First-principles data

Compound & Space group & Case & Method & Remark & Result \\
\hline
Sr$_{5}$Ga$_{6}$O$_{14}$ & P2$_{1}$/c & hole-type charge carriers & HSE06 with spin–orbit coupling & The holes are so heavy that they may hop rather than move in bands, which the calculation assumes & S (300 K, doping 1e+18 cm⁻³) 732 uV/K; S (300 K, doping 1e+19 cm⁻³) 533 uV/K; S (300 K, doping 1e+20 cm⁻³) 334 uV/K; S (300 K, doping 1e+21 cm⁻³) 131 uV/K \\
strontium pyroniobate & Cmcm & hole-type charge carriers & r2SCAN with spin–orbit coupling & - & S (600 K, doping 1e+18 cm⁻³) 777 uV/K; S (600 K, doping 1e+19 cm⁻³) 578 uV/K; S (600 K, doping 1e+20 cm⁻³) 380 uV/K; S (600 K, doping 1e+21 cm⁻³) 185 uV/K \\
Ca$_{6}$Tl$_{5}$Sn & Cmmm & - & r2SCAN meta-GGA & - & optical dielectric constant (real part, 633 nm) -11; Im(ε) at 633 nm 6.8 \\
HfTeO$_{5}$ & C2/c & - & r2SCAN meta-GGA & - & crystallographic density D$_{x}$ 7.34 g/cc; formation energy ΔE$_{cp}$ relative to the most competing phases -24 meV atom⁻¹; cohesive energy (E$_{coh}$) 5.45 eV per atom \\
NaZr2TiF11 & C2/m & - & r2SCAN+U & - & bulk modulus K 68 GPa \\
Ta$_{6}$Zn$_{7}$ & R$\bar{3}$m & - & r2SCAN meta-GGA & - & Zn–Zn nearest-neighbor distance 2.47 Å; Ta–Ta nearest-neighbor distance 2.49 Å; NN Ta–Zn separation 2.80 Å \\
(11$\bar{2}$0) RhPd$_{3}$ZnIn$_{3}$ surface & R$\bar{3}$m & - & r2SCAN meta-GGA & - & surface energy 1.02 J m-2 \\
SrMgCu10 & Pmmm & - & r2SCAN meta-GGA & - & Drude plasma energy ħΩ_p 5.46 eV; Fermi velocity v$_{F}$ (rms) 7.38 ×10⁵ m/s; figure of merit ρ$_{0λ}$ 12.8 ×10⁻¹⁶ Ω m²; lowest plasma frequency ω$_{p}$ 4.77 eV; max. plasma freq. 6.47 eV; resistivity scaling figure of merit ρλ for the best axis 9.65 ×10⁻¹⁶ Ω m² \\
Rh$_{2}$UO$_{6}$ & P4$_{2}$/mnm & - & r2SCAN meta-GGA & - & Rh-projected mean phonon frequency 246 1/cm; U-projected mean phonon frequency 157 1/cm; O-projected mean phonon frequency 450 1/cm \\
ordered PtS$_{1.5}$Se$_{0.5}$ & Pm & neutral vacant sulfur site (site 2 of 3), simulation box of 24 atoms & HSE06+D3(BJ) & - & calculated widest gap in the density of states around E$_{F}$ 0.431 eV; calculated E$_{LUMO}$ − E$_{HOMO}$ 0.431 eV \\
CaCu$_{2}$S$_{2}$ & P$\bar{3}$m1 & hydrogen interstitial defect, under the most favorable growth conditions for the defect & r2SCAN with HSE06 band edges & - & defect formation energy at mid-gap 2.19 eV \\
MgSiP2 & Pna21 & interstitial Si & r2SCAN with HSE06 band edges & - & number of unpaired electrons (q = +2) 0.00; number of unpaired electrons (q = +1) 1; number of unpaired electrons (q = 0) 0.00; number of unpaired electrons (q = -1) 1; number of unpaired electrons (q = -2) 0.00 \\
chromium germanium carbide & R$\bar{3}$m & - & r2SCAN meta-GGA & - & average Cr Bader charge 1.11 e; average Ge Bader charge -0.64 e; average C Bader charge -1.59 e \\
(110) KInSe$_{2}$ surface & I4/mcm & - & r2SCAN+rVV10 & - & surface energy 0.35 J m-2 \\
monoclinic HfO2 & P21/c & Y on Hf's site & HSE06 hybrid DFT & the host may rearrange around Y_Hf(+1) & total magnetic moment in charge state +1 2 μB \\
NaAl11O17 & P63/mmc & - & PBE0 & - & ΔH$_{f}$ -3.10 eV per atom \\